PET-MAD-S 1.6 (machine-learned potential) predicts that Hf<sub>3</sub>Ta<sub>2</sub>NbC<sub>6</sub> (hafnium tantalum niobium carbide) (C2/m, monoclinic) has a cell volume V (Z = 2) of 281.4 Å³. PBEsol predicts that intermetallic Ta<sub>2</sub>NbW<sub>3</sub> (R-3m, rhombohedral) has a unit cell volume (hexagonal axes) of 311.4 Å³, a number of formula units Z of 3 and a volume per atom of 17.30 Å³. r2SCAN gives ZrCo<sub>4</sub>Ge<sub>2</sub> (zirconium cobalt germanide) (P4<sub>2</sub>/mnm, tetragonal) a volume of the unit cell of 187.7 Å³ and a number of atoms in the cell of 14. r2SCAN predicts that intermetallic NbCo<sub>3</sub>Rh<sub>6</sub> (C2/m, monoclinic) has a conventional cell volume of 269.8 Å³, a number of atoms in the cell of 20 and a volume per atom of 13.49 Å³. PBE gives YLuO<sub>3</sub> (yttrium lutetium oxide) (R32, rhombohedral) a unit cell volume (hexagonal axes, 30 atoms) of 431.9 Å³. r2SCAN predicts that Ga6Fe6Tb (Immm, #71) has a unit cell volume (Z = 2) of 369.7 Å³. PBEsol predicts that HfMoN<sub>2</sub> (hafnium molybdenum nitride) (P-3m1, trigonal) has a unit cell volume (Z = 1) of 42.93 Å³ and a volume per atom of 10.73 Å³. optB86b-vdW predicts that GeAs (R3m) has a cell volume V (hexagonal axes) of 289.8 Å³, a number of formula units Z of 6 and a volume per atom of 24.15 Å³. PBEsol predicts that V2Pd (Fmmm) has a unit-cell volume of 161.7 Å³, a number of atoms in the cell of 12 and a volume per atom of 13.48 Å³. TM gives Nb<sub>2</sub>N (niobium nitride) (P6<sub>3</sub>/mmc, hexagonal) a unit cell volume of 80.86 Å³ and a number of atoms in the cell of 6. r²SCAN+rVV10 gives BN<sub>2</sub>Sb (P-3m1, trigonal) a unit cell volume (Z = 2) of 111.9 Å³. PET-OMat-S+D3(BJ) (machine-learned potential) predicts that ordered ZrS<sub>0.2</sub>Se<sub>1.8</sub> (P3m1, trigonal) has a unit-cell volume of 361.7 Å³ and a number of atoms in the cell of 15. PBEsol predicts that BeAgGaS<sub>3</sub> (beryllium silver gallium sulfide) (P-1, triclinic) has a cell volume (12 atoms) of 233.7 Å³ and a volume per atom of 19.47 Å³. HSE06 predicts that Bi<sub>3</sub>PS<sub>2</sub> (Immm, orthorhombic) has a unit cell volume (12 atoms) of 298.4 Å³. r2SCAN predicts that LiPtF6 (P-31c) has a cell volume (Z = 2) of 190.1 Å³. r2SCAN gives intermetallic Mn<sub>3</sub>Pt (P-4m2, tetragonal) a conventional cell volume (4 atoms) of 58.28 Å³. PBEsol gives Hf<sub>4</sub>Ga<sub>2</sub>S (hafnium gallium sulfide) (C2/m, monoclinic) a cell volume V of 257.4 Å³ and a number of formula units Z of 2. PBE gives ordered PtGe<sub>0.5</sub>Si<sub>0.5</sub> (P2<sub>1</sub>/m, monoclinic) a conventional cell volume of 129.8 Å³, a number of atoms in the cell of 8 and a volume per atom of 16.22 Å³. SevenNet-0 (machine-learned potential) gives GePdRuSi (Pmn2<sub>1</sub>, orthorhombic) a unit-cell volume (8 atoms) of 120.3 Å³. SevenNet-0 (machine-learned potential) gives MgSnO3 (Cmcm) a conventional cell volume (Z = 4) of 225.2 Å³ and a volume per atom of 11.26 Å³. r²SCAN+rVV10 gives SrCd<sub>2</sub>ZnSe<sub>4</sub> (strontium cadmium zinc selenide) (I-4, tetragonal) a cell volume V of 470.7 Å³ and a number of formula units Z of 2. MACE-MPA-0 (machine-learned potential) predicts that NbOsAs (niobium osmium arsenide) (F-43m, cubic) has a unit cell volume (Z = 4) of 218.6 Å³ and a volume per atom of 18.21 Å³. WC predicts that 2H-CGe has a volume of the unit cell (4 atoms) of 48.56 Å³. PBEsol gives Pb<sub>4</sub>Zr<sub>3</sub>O<sub>10</sub> (lead zirconium oxide) (I4/mmm, tetragonal) a unit cell volume (Z = 2) of 500.3 Å³. PBE+U gives Pb<sub>2</sub>TiTaO<sub>6</sub> (lead titanium tantalum oxide) (P4/mmm, tetragonal) a cell volume of 131.8 Å³, a number of formula units Z of 1 and a volume per atom of 13.18 Å³. r2SCAN gives Tl<sub>2</sub>CaHfO<sub>6</sub> (thallium calcium hafnium oxide) (R3, rhombohedral) a cell volume (hexagonal axes, Z = 3) of 418.8 Å³. MACE-MPA-0 (machine-learned potential) gives intermetallic Au<sub>8</sub>Zn<sub>2</sub>Sn (C2/m, monoclinic) a unit cell volume (22 atoms) of 398.1 Å³ and a volume per atom of 18.09 Å³. r²SCAN+rVV10 gives zinc-blende HgSe (F-43m, cubic) a unit cell volume (8 atoms) of 232.2 Å³. PBEsol predicts that Hf<sub>3</sub>N<sub>2</sub> (hafnium nitride) (R-3c, rhombohedral) has a volume of the conventional unit cell (hexagonal axes, 30 atoms) of 406.6 Å³ and a volume per atom of 13.55 Å³. PBEsol gives C<sub>2</sub>N<sub>2</sub>NbV<sub>3</sub> (Pmm2, orthorhombic) a unit cell volume of 74.11 Å³ and a number of formula units Z of 1. LDA predicts that Cd<sub>2</sub>S<sub>2</sub>SeZn (P3m1, trigonal) has a volume of the unit cell (Z = 1) of 140.2 Å³ and a volume per atom of 23.37 Å³. PBE+D3(BJ) gives MoSTe (P-3m1, trigonal) a unit-cell volume of 123.3 Å³, a number of formula units Z of 2 and a volume per atom of 20.55 Å³.